First-principles data

Formula; Space group; Functional; Result
CoFeMg; Imma, orthorhombic; r²SCAN; "shear modulus 66 GPa; modulus of elasticity 165 GPa"
BaSr4Ni; C2/c; r²SCAN; elastic stiffness constant C46 1.4 GPa